ilmenite-type LN
functional: PBEsol
lowest optical phonon at the zone centre (negative if imaginary): 169.0 cm⁻¹

Mg2PbS3 (space group P-3m1)
functional: PBEsol
lowest optical phonon at the zone centre (negative if imaginary): 72.96 cm⁻¹
mean lattice thermal conductivity at 300 K: 2.496 W/(m K)
lattice thermal conductivity across the c axis at 300 K: 2.627 W/(m K)
lattice thermal conductivity along the c axis at 300 K: 2.232 W/(m K)
mean lattice thermal conductivity at 300 K with a single isotope of each element: 2.513 W/(m K)

cubic perovskite BaMoO3, -2% [111] uniaxial strain
functional: SG4
lowest optical phonon at the zone centre (negative if imaginary): 134.6 cm⁻¹

Mg2Y2O5 (space group P63/mmc, No. 194)
functional: PBEsol
lowest optical phonon at the zone centre (negative if imaginary): 44.87 cm⁻¹